Simulation summary

Compound	Space group	Theory	Remark	Total magnetic moment per formula unit [μB]
Ir3PtNi2	P3m1	HISS	another spin order may be lower	2.85
ScZr2Al2	P4/mbm	r2SCAN meta-GGA	-	0.61